First-principles data

Task: estimate the r2SCAN + spin-orbit coupling result for holes in CdInSbSe [R3m] (remark: The undoped crystal's own electrons and holes change the coefficient by 10 μV/K or more up to 10¹⁸ per cm³ at 300 K, up to 10¹⁹ at 600 K and up to 10²⁰ at 900 K, and the second set's often at heavier doping and lower temperature too. Those values, of which some even have their sign reversed, hang on the gap, and on giving electrons and holes the same relaxation time. r2SCAN usually makes a gap too narrow. HSE06 gives these bands a gap of 0.18 eV).
Answer: largest ratio of power factor to scattering time at 900 K with a thermopower of at least 100 μV/K in magnitude 15 ×10¹⁰ W/(m K² s)

Q: What does HSE06 + spin-orbit coupling give for free carriers (electrons) in Cl₃CuRb₂ [Pnma]?
A: The maximum S²σ/τ at 300 K is 2.6 ×10¹⁰ W/(m K² s), the maximum S²σ/τ at 600 K is 8.2 ×10¹⁰ W/(m K² s) and the maximum S²σ/τ at 900 K is 14 ×10¹⁰ W/(m K² s).